First-principles data

According to rVV10, C2H4N2NiO4 (P21/c, #14) (remark: not the ground state) has a volume of the conventional unit cell of 510.8 Å³ and a number of formula units Z of 4.
At the DFT-r2SCAN level, NiZr3N3 (P4/mmm, #123) shows a unit cell volume (Z = 1) of 84.77 Å³ and a volume per atom of 12.11 Å³.
According to PET-OMat-S (machine-learned potential), BiS2 (C2/m, #12) has a volume of the unit cell (Z = 8) of 606.0 Å³.
According to DFT-PBE, FeZn (P4/mmm) has a volume of the conventional unit cell (2 atoms) of 25.34 Å³.
At the DFT-PBEsol level, Mg2In7 (P-31m) shows a volume of the unit cell (9 atoms) of 220.4 Å³ and a volume per atom of 24.49 Å³.
At the DFT-r2SCAN level, MnCu6Zn5 (Immm, #71) shows a cell volume V of 302.4 Å³, a number of formula units Z of 2 and a volume per atom of 12.60 Å³.
At the DFT-HSE06 level, ZrRu3Si2 (P6/mmm, #191) shows a cell volume V (6 atoms) of 90.10 Å³ and a volume per atom of 15.02 Å³.
At the HISS level, MnAl6Pb2 (P-62m, #189) (remark: doubtful) shows a volume of the unit cell (Z = 1) of 182.5 Å³ and a volume per atom of 20.27 Å³.
At the DFT (LDA) level, HfPt5Sn (P4/mmm, #123) shows a volume of the conventional unit cell (7 atoms) of 118.0 Å³ and a volume per atom of 16.86 Å³.
At the DFT (LDA) level, ZnSbAs2 (Cm, #8) shows a conventional cell volume of 170.5 Å³ and a number of atoms in the cell of 8.
According to HSE06+D3(BJ), BiSb3S4Te2 (Pm, #6) has a unit cell volume (10 atoms) of 261.2 Å³.
According to DFT-r2SCAN, YbZn2 (Imma, #74) has a volume of the conventional unit cell (Z = 4) of 235.2 Å³.
At the DFT (LDA) level, Ti2FeF9 (P-3m1) shows a unit-cell volume of 166.7 Å³ and a number of atoms in the cell of 12.
According to r²SCAN+rVV10, RbGeI3 (P212121) has a unit cell volume of 813.8 Å³ and a number of atoms in the cell of 20.
According to LAK, NaLaZr2O6 (I-42m, #121) has a cell volume V of 277.5 Å³, a number of atoms in the cell of 20 and a volume per atom of 13.87 Å³.
At the MS-PBEl level, HfTiO4 (I-4m2, #119) shows a unit cell volume of 154.2 Å³, a number of atoms in the cell of 12 and a volume per atom of 12.85 Å³.
At the HISS level, Ge4Si7C (P3m1) shows a cell volume of 227.9 Å³ and a number of atoms in the cell of 12.
At the r²SCAN+rVV10 level, ThC9 (P-3m1) shows a unit cell volume of 204.0 Å³ and a number of atoms in the cell of 20.
At the r²SCANh level, HfV2O6 (Pbcn) shows a conventional cell volume (36 atoms) of 364.3 Å³.
At the DFT-HSE06 level, ScSb (P4/mmm, #123) (remark: doubtful: it relaxed to a cell whose proportions differ from the given one's by over 8%) shows a volume of the conventional unit cell of 47.29 Å³, a number of atoms in the cell of 2 and a volume per atom of 23.64 Å³.
According to DFT-PBE, RbMnFeF6 (Imma, #74) has a cell volume (Z = 4) of 594.0 Å³.
At the sX-LDA level, Cs2PdH2 (I4/mmm) shows a unit cell volume (Z = 2) of 246.4 Å³.
At the DFT-r2SCAN level, KF2 (I4/mmm, #139) shows a conventional cell volume (6 atoms) of 97.55 Å³ and a volume per atom of 16.26 Å³.
At the DFT-r2SCAN level, MgHgGa2Al2S6Se2 (P1, #1) shows a volume of the conventional unit cell (14 atoms) of 325.8 Å³ and a volume per atom of 23.27 Å³.